Calculated properties

tetragonal NaLaRu4As4 (P4/mmm, tetragonal) was studied in r2SCAN meta-GGA, where its unit cell volume equals 187.5 Å³ and its number of atoms in the cell equals 10.
orthorhombic BeGeCTe (I212121, orthorhombic) was studied in r2SCAN meta-GGA, where its unit cell volume equals 269.7 Å³ and its number of formula units Z equals 4.
cubic TaCoGe (P-43m, cubic) was studied in r2SCAN meta-GGA, where its unit cell volume (12 atoms) equals 192.1 Å³ and its volume per atom equals 16.01 Å³.
Within r2SCAN meta-GGA, tetragonal VMo2 (I4/mmm, tetragonal) is found to have a unit cell volume (Z = 2) of 88.56 Å³.
orthorhombic Co4InAs3 (Imm2, orthorhombic) was studied in r2SCAN meta-GGA, where its unit cell volume (16 atoms) equals 224.3 Å³ and its volume per atom equals 14.02 Å³.
Within MACE-MPA-0 (machine-learned potential), tetragonal SrCuIn3 (I4mm, tetragonal) is found to have a unit cell volume (10 atoms) of 255.5 Å³ and a volume per atom of 25.55 Å³.
Within DFT-LDA, tetragonal Cs2BrI (P4/mmm, tetragonal) is found to have a unit cell volume of 151.0 Å³ and a number of formula units Z of 1.
monoclinic HfZnIn2 (C2/m, monoclinic) was studied in SOGGA, where its unit cell volume (8 atoms) equals 152.6 Å³ and its volume per atom equals 19.07 Å³.
Within PET-OMat-S (machine-learned potential), tetragonal iron thiogallate (FeGa2S4) (P-42m, tetragonal) (remark: not the ground state) is found to have a unit cell volume of 148.3 Å³ and a number of atoms in the cell of 7.
Within SevenNet-l3i5 (machine-learned potential), In2O (Pn-3m) is found to have a unit cell volume of 122.6 Å³, a number of atoms in the cell of 6 and a volume per atom of 20.43 Å³.
Within PET-OMat-S (machine-learned potential), monoclinic ordered Zn0.25Cd0.75S (Pm, monoclinic) is found to have a unit cell volume (8 atoms) of 196.6 Å³.
monoclinic Ga12O17F (Cm, monoclinic) was studied in r2SCAN meta-GGA, where its unit cell volume (60 atoms) equals 645.6 Å³ and its volume per atom equals 10.76 Å³.
Within r2SCAN meta-GGA, monoclinic CaPdSi (P21/c, monoclinic) is found to have a unit cell volume (12 atoms) of 235.2 Å³ and a volume per atom of 19.60 Å³.
Within r²SCAN+rVV10, cubic In2ZrCl6 (Fm-3m, cubic) is found to have a unit cell volume (36 atoms) of 976.0 Å³ and a volume per atom of 27.11 Å³.
monoclinic AgInGa4Te3SSe4 (Cm, monoclinic) was studied in r2SCAN meta-GGA, where its unit cell volume equals 777.3 Å³ and its number of formula units Z equals 2.
monoclinic SrCoMn2O6 (C2/m, monoclinic) was studied in PBE+U, where its unit cell volume equals 444.0 Å³ and its number of formula units Z equals 4.
monoclinic Li4Sc3Zr7Ir8Cu3Sn6Sb4 (P2, monoclinic) was studied in r2SCAN meta-GGA, where its unit cell volume (35 atoms) equals 649.2 Å³ and its volume per atom equals 18.55 Å³.
Within DFT (PBE), PbFCl-type BaFI is found to have a unit cell volume of 182.2 Å³ and a number of atoms in the cell of 6.
Within DFT-LDA, cubic Hf3Sb (Pm-3m, cubic) is found to have a unit cell volume (4 atoms) of 80.91 Å³.
tetragonal K2HF (P4/mmm, tetragonal) was studied in DFT (PBE), where its unit cell volume (4 atoms) equals 84.35 Å³.
Within PET-OMat-S+D3(BJ) (machine-learned potential), SeI2 (P42/mnm) is found to have a unit cell volume of 245.4 Å³ and a number of formula units Z of 2.
cubic Ba2RuZnO6 (Fm-3m, cubic) was studied in HSE06 hybrid DFT (remark: not the ground state), where its unit cell volume (40 atoms) equals 523.6 Å³.
Within vdW-DF3-opt1, rhombohedral Zn3S2Te (R3m, rhombohedral) is found to have a unit cell volume (hexagonal axes, Z = 3) of 398.6 Å³.
hexagonal Pt2Zn3Sn2 (P63/mmc, hexagonal) was studied in r2SCAN meta-GGA, where its unit cell volume (Z = 2) equals 254.0 Å³ and its volume per atom equals 18.14 Å³.
orthorhombic Co5NiSi3 (Amm2, orthorhombic) was studied in MACE-MPA-0 (machine-learned potential), where its unit cell volume equals 200.8 Å³ and its number of formula units Z equals 2.
orthorhombic YOsB2 (Pnma, orthorhombic) was studied in r2SCAN meta-GGA, where its unit cell volume (16 atoms) equals 199.2 Å³ and its volume per atom equals 12.45 Å³.
Within PET-OMat-S (machine-learned potential), Ba2Ag (I4/mcm) is found to have a unit cell volume of 533.0 Å³ and a number of atoms in the cell of 12.
trigonal copper antimony ditelluride (CuSbTe2) (P3m1, trigonal) was studied in PET-OMat-S (machine-learned potential), where its unit cell volume equals 129.1 Å³ and its number of formula units Z equals 1.
Within DFT (PBEsol), In3Ga4P4As3 (R3m) is found to have a unit cell volume (hexagonal axes) of 985.2 Å³, a number of formula units Z of 3 and a volume per atom of 23.46 Å³.
Within r²SCAN+D4, orthorhombic CsYCdSe3 (Cmcm, orthorhombic) is found to have a unit cell volume (24 atoms) of 757.0 Å³.
tetragonal ZrAu6Al (P4/mmm, tetragonal) was studied in EAM (force field) (remark: doubtful: it relaxed to a cell whose proportions differ from the given one's by over 8%), where its unit cell volume equals 145.2 Å³ and its number of formula units Z equals 1.
Within DFT (PBEsol), rhombohedral Ta2TiB6 (R-3m, rhombohedral) is found to have a unit cell volume (hexagonal axes) of 238.0 Å³, a number of formula units Z of 3 and a volume per atom of 8.813 Å³.